Computed values

GST124 [#166]
functional: r²SCAN+rVV10
E_vac − E_CBM (monolayer): 4.17 eV
overall nucleus-to-nucleus thickness of the 2D sheet: 10.81 angstrom
monolayer strain on release from the crystal: -0.3 %
interlayer spacing in the crystal: 13.79 angstrom
d_min (interlayer, atom to atom): 3.89 angstrom

PaHSe₂ [#160]
functional: r²SCAN+rVV10
E_vac − E_CBM (monolayer): 5.24 eV
overall nucleus-to-nucleus thickness of the 2D sheet: 3.54 angstrom
monolayer strain on release from the crystal: 0.0 %
interlayer spacing in the crystal: 6.64 angstrom
d_min (interlayer, atom to atom): 3.82 angstrom

TaAlS₄ [#10]
functional: r²SCAN+rVV10
E_vac − E_CBM (monolayer): 6.05 eV
overall nucleus-to-nucleus thickness of the 2D sheet: 2.89 angstrom
monolayer strain on release from the crystal: 0.0 %
interlayer spacing in the crystal: 5.91 angstrom
d_min (interlayer, atom to atom): 3.65 angstrom

CaSrI₂Br₂ [#12]
functional: r²SCAN+rVV10
E_vac − E_CBM (monolayer): 2.47 eV
overall nucleus-to-nucleus thickness of the 2D sheet: 3.70 angstrom
interlayer spacing in the crystal: 6.71 angstrom
d_min (interlayer, atom to atom): 4.12 angstrom